Computed values

Pd₃MgO₄ (Pm3̄n) was studied in HSE, where its net magnetic moment equals 0.00 μB/formula unit.

Gd2CuO4 (I4/mmm) was studied in r²SCAN, where its total magnetic moment equals 0.00 μB/formula unit.